r²SCAN+rVV10 predicts that trigonal Rb3Ag2CaBr9 (space group P-3m1) has a unscreened plasma energy of free electrons of 1.02 eV, a least unscreened plasma energy over polarisations of 0.67 eV, a lowest plasmon of 1.50 eV, a width of clear window above plasmon of 0.00 eV, a sunlight absorbed by an opaque piece of 76 % and a daylight through a 10 nm film of 86 %.

r²SCAN predicts that CaPt2Zn4 (space group P42/mnm) has a unscreened plasma energy of free electrons of 5.98 eV, a least unscreened plasma energy over polarisations of 5.42 eV, a lowest plasmon of 6.89 eV, a plasmonic quality −ε1/ε2 at 633 nm of 0.46, a sunlight absorbed by an opaque piece of 35 % and a daylight through a 10 nm film of 30 %.

r²SCAN gives orthorhombic La5YIn6 (space group Immm) a unscreened plasma energy of free electrons of 2.87 eV, a least unscreened plasma energy over polarisations of 2.62 eV, a lowest plasmon of 11.68 eV, a plasmonic quality −ε1/ε2 at 633 nm of 0.17, a sunlight absorbed by an opaque piece of 39 % and a daylight through a 10 nm film of 21 %.

r²SCAN gives orthorhombic TiNb5Mo6 (space group Immm) a unscreened plasma energy of free electrons of 7.12 eV, a least unscreened plasma energy over polarisations of 6.70 eV, a lowest plasmon of 11.03 eV, a plasmonic quality −ε1/ε2 at 633 nm of 0.16, a sunlight absorbed by an opaque piece of 31 % and a daylight through a 10 nm film of 20 %.

r²SCAN predicts that Ta2FeCo3 (space group R-3m) has a unscreened plasma energy of free electrons of 3.19 eV, a lowest plasmon of 20.33 eV, a plasmonic quality −ε1/ε2 at 633 nm of 0.03, a sunlight absorbed by an opaque piece of 37 %, a daylight through a 10 nm film of 16 % and a width of hyperbolic range of 0.00 eV.

r²SCAN gives orthorhombic VCoB (space group Cmcm) a unscreened plasma energy of free electrons of 4.33 eV, a least unscreened plasma energy over polarisations of 3.63 eV, a lowest plasmon of 22.84 eV, a sunlight absorbed by an opaque piece of 42 %, a daylight through a 10 nm film of 19 % and a width of hyperbolic range of 0.00 eV.

r²SCAN+rVV10 gives hexagonal ordered LaTe0.25S0.75 (space group P6_3/mmc) a unscreened plasma energy of free electrons of 2.65 eV, a least unscreened plasma energy over polarisations of 1.02 eV, a lowest plasmon of 2.14 eV, a width of clear window above plasmon of 0.00 eV, a plasmonic quality −ε1/ε2 at 633 nm of 1.1 and a sunlight absorbed by an opaque piece of 44 %.

r²SCAN predicts that cubic ordered BaTa0.5Nb0.5O3 (space group Fm-3m) has a unscreened plasma energy of free electrons of 4.26 eV, a least unscreened plasma energy over polarisations of 4.02 eV, a lowest plasmon of 2.10 eV, a width of clear window above plasmon of 0.30 eV, a plasmonic quality −ε1/ε2 at 633 nm of 0.82 and a sunlight absorbed by an opaque piece of 44 %.

r²SCAN predicts that orthorhombic CaRuCu (space group Imma) has a unscreened plasma energy of free electrons of 5.02 eV, a least unscreened plasma energy over polarisations of 2.83 eV, a lowest plasmon of 11.46 eV, a plasmonic quality −ε1/ε2 at 633 nm of 0.21, a sunlight absorbed by an opaque piece of 39 % and a daylight through a 10 nm film of 23 %.

r²SCAN predicts that orthorhombic Mg5Pt2 (space group Ibam) has a unscreened plasma energy of free electrons of 6.02 eV, a least unscreened plasma energy over polarisations of 5.42 eV, a lowest plasmon of 11.72 eV, a plasmonic quality −ε1/ε2 at 633 nm of 1.2, a sunlight absorbed by an opaque piece of 26 % and a daylight through a 10 nm film of 34 %.

r²SCAN predicts that rhombohedral La2Mg7 (space group R-3m) has a unscreened plasma energy of free electrons of 2.77 eV, a least unscreened plasma energy over polarisations of 2.66 eV, a lowest plasmon of 10.45 eV, a plasmonic quality −ε1/ε2 at 633 nm of 0.69, a sunlight absorbed by an opaque piece of 33 % and a daylight through a 10 nm film of 29 %.

r²SCAN predicts that orthorhombic BaPd3In (space group Imma) has a unscreened plasma energy of free electrons of 3.33 eV, a least unscreened plasma energy over polarisations of 3.01 eV, a lowest plasmon of 8.44 eV, a sunlight absorbed by an opaque piece of 46 %, a daylight through a 10 nm film of 25 % and a width of hyperbolic range of 0.00 eV.

r²SCAN predicts that monoclinic YZn11Ge (space group C2/m) has a unscreened plasma energy of free electrons of 5.48 eV, a least unscreened plasma energy over polarisations of 4.82 eV, a lowest plasmon of 12.93 eV, a plasmonic quality −ε1/ε2 at 633 nm of 0.28, a sunlight absorbed by an opaque piece of 28 % and a daylight through a 10 nm film of 10 %.

r²SCAN predicts that hexagonal ZrPd3 (space group P6_3/mmc) has a unscreened plasma energy of free electrons of 3.57 eV, a least unscreened plasma energy over polarisations of 3.17 eV, a lowest plasmon of 10.20 eV, a sunlight absorbed by an opaque piece of 46 %, a daylight through a 10 nm film of 11 % and a width of hyperbolic range of 0.00 eV.

r²SCAN predicts that Y2Ni3AuSi4 (space group P-4m2) has a unscreened plasma energy of free electrons of 4.95 eV, a least unscreened plasma energy over polarisations of 3.98 eV, a lowest plasmon of 17.52 eV, a sunlight absorbed by an opaque piece of 45 %, a daylight through a 10 nm film of 33 % and a width of hyperbolic range of 0.00 eV.

r²SCAN predicts that hexagonal BaPd6Sn4 (space group P-6m2) has a unscreened plasma energy of free electrons of 3.69 eV, a least unscreened plasma energy over polarisations of 3.04 eV, a lowest plasmon of 12.31 eV, a plasmonic quality −ε1/ε2 at 633 nm of 0.19, a sunlight absorbed by an opaque piece of 39 % and a daylight through a 10 nm film of 32 %.

r²SCAN predicts that MgRhIr2 (space group Imm2) has a unscreened plasma energy of free electrons of 5.63 eV, a least unscreened plasma energy over polarisations of 3.68 eV, a plasmonic quality −ε1/ε2 at 633 nm of 0.24, a sunlight absorbed by an opaque piece of 32 %, a daylight through a 10 nm film of 13 % and a width of hyperbolic range of 0.00 eV.

r²SCAN+rVV10 gives orthorhombic BaSrAs3 (space group Cmmm) a unscreened plasma energy of free electrons of 2.74 eV, a least unscreened plasma energy over polarisations of 1.72 eV, a lowest plasmon of 11.58 eV, a sunlight absorbed by an opaque piece of 62 %, a daylight through a 10 nm film of 62 % and a width of hyperbolic range of 0.16 eV.

r²SCAN predicts that tetragonal IrPd4Pt4 (space group I4/mmm) has a unscreened plasma energy of free electrons of 6.03 eV, a least unscreened plasma energy over polarisations of 5.90 eV, a plasmonic quality −ε1/ε2 at 633 nm of 1.0, a sunlight absorbed by an opaque piece of 21 %, a daylight through a 10 nm film of 17 % and a width of hyperbolic range of 0.00 eV.

r²SCAN predicts that orthorhombic TaAlSi (space group Fdd2) has a unscreened plasma energy of free electrons of 4.42 eV, a lowest plasmon of 19.55 eV, a sunlight absorbed by an opaque piece of 51 %, a daylight through a 10 nm film of 24 %, a width of hyperbolic range of 0.00 eV and a mean interband ε2 from 800 to 2500 nm of 16.

r²SCAN gives orthorhombic Hf3Ga4 (space group Cmcm) a unscreened plasma energy of free electrons of 3.59 eV, a least unscreened plasma energy over polarisations of 3.51 eV, a lowest plasmon of 16.00 eV, a sunlight absorbed by an opaque piece of 48 %, a daylight through a 10 nm film of 24 % and a width of hyperbolic range of 0.00 eV.

r²SCAN+rVV10 gives monoclinic Y3In2Te6 (space group C2/m) a unscreened plasma energy of free electrons of 1.93 eV, a least unscreened plasma energy over polarisations of 1.62 eV, a lowest plasmon of 14.79 eV, a sunlight absorbed by an opaque piece of 69 %, a daylight through a 10 nm film of 52 % and a width of hyperbolic range of 0.00 eV.

r²SCAN gives Ru3AuAl4 (space group Pmmm) a unscreened plasma energy of free electrons of 5.06 eV, a least unscreened plasma energy over polarisations of 4.21 eV, a lowest plasmon of 22.57 eV, a sunlight absorbed by an opaque piece of 48 %, a daylight through a 10 nm film of 27 % and a width of hyperbolic range of 0.00 eV.

r²SCAN gives monoclinic YHfZr2P4 (space group P2/m) a unscreened plasma energy of free electrons of 5.11 eV, a least unscreened plasma energy over polarisations of 4.92 eV, a lowest plasmon of 18.42 eV, a sunlight absorbed by an opaque piece of 46 %, a daylight through a 10 nm film of 46 % and a width of hyperbolic range of 0.00 eV.